DFT results

crystal, symmetry, method, remark, result
Zn2GaTaN4, Pmn21, DFT-r2SCAN, signs depend on the cell's orientation, piezoelectric coefficient d15 1.6 pC/N; piezoelectric coefficient d24 4.1 pC/N; piezoelectric coefficient d31 1.9 pC/N; piezoelectric coefficient d32 2.0 pC/N; piezoelectric coefficient d33 -4.4 pC/N
BiGaTe, #6, r2SCAN+rVV10 and r2SCAN, signs depend on the cell's orientation, piezoelectric coefficient d31 -0.1 pC/N; piezoelectric coefficient d32 -2.0 pC/N; piezoelectric coefficient d33 11.4 pC/N; piezoelectric coefficient d35 2.2 pC/N